[PBE+U] orthorhombic Na3Ag2NiO4 (No. 31): conventional cell volume = 283.0 Å³, number of atoms in the cell = 20
[r2SCAN] TiGa7 (Fm-3m): cell volume (32 atoms) = 530.2 Å³